Within r2SCAN+rVV10 shifted to the HSE06 gap, C13H13N5O6 (P-1) is found to have a n(0) of 1.83, an electronic dielectric constant of 3.34, a n at 589 nm of 1.94, an optical anisotropy Δn in the long-wavelength limit of 0.498, a birefringence value (Δn) at λ = 589 nm of 0.690 and an optical absorption edge at 1 μm⁻¹ (direct transitions only) of 3.12 eV. Within r2SCAN+U+rVV10 shifted to the HSE06 gap, CoC8O4F4·4H2O (P-1) is found to have a n(0) of 1.69, an electronic dielectric constant of 2.85, a n at 589 nm of 1.73, an optical anisotropy Δn in the long-wavelength limit of 0.287, a birefringence value (Δn) at λ = 589 nm of 0.327 and an Abbe coefficient of 24. Hf3Co4As4 (Pm) was studied in DFT-r2SCAN, where its As 4p orbital occupancy per atom equals 3.8 and its occupied As 4p band center relative to the Fermi level equals -4.59 eV. Within DD-RSH-CAM, a nitrogen-site vacancy in thorium nitride iodide (P4/nmm) (remark: further charges may be stable) is found to have a (3+/2+) charge transition level above the VBM of 1.38 eV, a (3+/2+) charge transition level below the CBM of 2.92 eV, a (2+/+) charge transition level above the VBM of 2.25 eV and a (2+/+) charge transition level below the CBM of 2.05 eV. Within DFT-PBE, ferroelectric sodium nitrite is found to have an isotropic shear modulus of 11.2 GPa, an orientation-averaged Young's modulus of 29.0 GPa, a ν (polycrystalline) of 0.296, an elastic stiffness coefficient c11 of 28.5 GPa, an elastic stiffness coefficient c12 of 15.5 GPa and an elastic stiffness coefficient c13 of 11.9 GPa. Within DFT-r2SCAN, BaCu2GeS4 (I222) is found to have a Debye temperature derived from elastic moduli of 193.3 K. CuScZrSe4 (Imma) was studied in r2SCAN with spin–orbit coupling (remark: The undoped crystal's own electrons and holes change the coefficient by 10 μV/K or more up to 10¹⁹ per cm³ at 300 K, up to 10²⁰ at 600 K and up to 10²⁰ at 900 K, and the second set's often at heavier doping and lower temperature too. Those values, of which some even have their sign reversed, hang on the overlap, and on giving electrons and holes the same relaxation time. r2SCAN can close a real gap. HSE06 gives these bands a gap of 0.31 eV), where its intrinsic electrical conductivity in the a direction divided by the relaxation time at 300 K equals 1.5 ×10¹⁸ per Ω m s, its intrinsic electrical conductivity in the a direction divided by the relaxation time at 600 K equals 3.1 ×10¹⁸ per Ω m s, its intrinsic electrical conductivity in the a direction divided by the relaxation time at 900 K equals 5.7 ×10¹⁸ per Ω m s, its undoped electrical conductivity over relaxation time along the b axis at 300 K equals 1.7 ×10¹⁸ per Ω m s, its undoped electrical conductivity over relaxation time along the b axis at 600 K equals 3.7 ×10¹⁸ per Ω m s and its undoped electrical conductivity over relaxation time along the b axis at 900 K equals 6.4 ×10¹⁸ per Ω m s. Within r2SCAN+rVV10, rhombohedral IrF3(10-14) covered by ferroelectric orthorhombic ZrO2(110) is found to have an ideal work of separation of 3.40 J/m^2, a d_min (film–substrate) of 2.02 Å and a potential step due to the interface dipole of -2.75 eV.